At the LDA level, cubic ILi (Fm-3m, no. 225) shows a unit cell volume (Z = 4) of 197.4 Å³.
At the r²SCAN+SOC level, tetragonal LuSSi (P4/nmm, no. 129) shows a unit cell volume (6 atoms) of 113.0 Å³.
At the GGA-PBEsol level, orthorhombic BiSbSr4 (Cmmm, no. 65) shows a unit cell volume of 889.7 Å³ and a number of atoms in the cell of 24.
At the r²SCAN level, InAl2As2Sb (P3m1) shows a unit cell volume (6 atoms) of 160.1 Å³.